Calculated properties

[r2SCAN] Au2BaLa (P2_1/m): interband contribution to ε2 at 3 eV = 6.4, interband contribution to ε2 at 5 eV = 6.7
[r2SCAN] Ge4La2V3 (P2_1/c): Fermi-level DOS projected onto La 5d orbitals (per eV per La atom) = 0.43, Fermi-level DOS projected onto La 4f orbitals (per eV per La atom) = 0.081, Fermi-level DOS projected onto V 3d orbitals (per eV per V atom) = 0.93, Fermi-level DOS projected onto Ge 4s orbitals (per eV per Ge atom) = 0.015, Fermi-level DOS projected onto Ge 4p orbitals (per eV per Ge atom) = 0.22